formula	space group	theory	magnetic moment on the iridium atom [Bohr magnetons]	magnetic moment on the aluminum atom [Bohr magnetons]
Al2 Ir1 Sc8	No. 71	r2SCAN meta-GGA	-0.05	-0.05